monolayer InSe stacked on monolayer PtTeSe was studied in HSE06 with r2SCAN's spin-orbit shift, where its computed energy gap of PtTeSe equals 1.13 eV and its computed energy gap of InSe equals 2.39 eV.
A vacant S site (Va_S) in W2Se3S [P-6m2, #187] (growth conditions giving the lowest defect formation energy) was studied in r2SCAN+rVV10 with HSE06 band edges, where its defect formation energy of the 0 charge state for E_F at the valence band edge equals 2.39 eV, its defect formation energy of the -1 charge state for E_F at the valence band edge equals 3.20 eV and its defect formation energy of the -2 charge state for E_F at the valence band edge equals 4.52 eV.
Within DFT-r2SCAN, Sr4Cu2WMoO12 [P4/m] is found to have a band gap pressure coefficient of -25.7 meV/GPa, a computed band-gap deformation potential dE_g/d ln V of 3.56 eV, a logarithmic volume derivative of the magnetic moment of 0.08 and a modulus of hydrostatic compression of 139 GPa.
K4SrSi3O9 [Ama2, #40] was studied in DFT-HSE06, where its optical permittivity ε_opt equals 2.47, its index of refraction equals 1.57, its refractive index anisotropy (Δn) equals 0.003, its below-bandgap Fresnel reflectance equals 0.049 and its electronic polarizability equals 20.4 Å³ per formula unit.
N replacing Si (N_Si) in Ru2HfSi [Fm-3m, #225] was studied in r2SCAN with HSE06 band edges (remark: further charges may be stable), where its acceptor level (0/-) above E_v equals 0.00 eV, its acceptor level (0/-) below E_c equals 0.84 eV, its transition level (-/3-) above E_v equals 0.10 eV and its transition level (-/3-) below E_c equals 0.73 eV.
Within HSE06 with spin–orbit coupling, holes in SrNbO2N [Ima2] is found to have a peak relaxation-time-normalized power factor at 300 K of 24 ×10¹⁰ W/(m K² s), a peak relaxation-time-normalized power factor at 600 K of 49 ×10¹⁰ W/(m K² s) and a peak relaxation-time-normalized power factor at 900 K of 64 ×10¹⁰ W/(m K² s).
Within r2SCAN with spin–orbit coupling, electrons in Y2O2(CN2) [P63/mmc] is found to have a peak relaxation-time-normalized power factor at 300 K of 6.7 ×10¹⁰ W/(m K² s), a peak relaxation-time-normalized power factor at 600 K of 20 ×10¹⁰ W/(m K² s) and a peak relaxation-time-normalized power factor at 900 K of 33 ×10¹⁰ W/(m K² s).
Within r2SCAN+rVV10 with HSE06 band edges, Li on Ca's site in Ca2SiSe4 [Pnma] (site 4c at 0.23 0.25 0.48, in the growth that favours it most) (remark: further charges may be stable) is found to have an energy of defect formation with the Fermi level at the gap centre of -0.08 eV.
TmCrO3 [Pnma] was studied in r2SCAN+U (remark: 4f moments left out), where its logarithmic volume derivative of the magnetic moment equals 0.25 and its modulus of hydrostatic compression equals 214 GPa.
Within DFT-r2SCAN, ScTi [P-6m2, #187] (superlattice with 1/1 periodicity) is found to have a c-axis resistivity scaling figure of merit (ρ_0λ) of 8.818 10⁻¹⁶ Ω m².
Within r2SCAN+rVV10, TlIn2I3 [P21/m] is found to have a NN In–I separation of 3.13 Å and a NN Tl–I separation of 3.38 Å.
Mg8AgAu2 [Immm, #71] was studied in DFT-r2SCAN, where its bulk modulus equals 60 GPa.
Within HSE06 with spin-orbit coupling where it matters, at 300 K, CdIn4As4Se [Cm, #8] (carriers: holes) is found to have a m*_DOS,h (HSE06) of 0.54 mₑ.
CoBiS [Pmn21] (+2.25% biaxial strain in the (010) plane, other dimensions held) was studied in DFT-HSE06 (remark: without LO-TO splitting), where its highest optical phonon frequency at Γ equals 321 cm⁻¹.
Y3GaO6 [Cmc21, #36] was studied in DFT-r2SCAN, where its mean atomic volume equals 13.3 A^3/atom.
WMo2 [P-1, #2] was studied in DFT-r2SCAN, where its elastic stiffness C24 equals -0.2 GPa, its elastic stiffness C25 equals 0.0 GPa, its elastic stiffness C26 equals 23.9 GPa, its elastic stiffness C34 equals 0.3 GPa, its elastic stiffness C35 equals 0.0 GPa and its elastic stiffness C36 equals -23.6 GPa.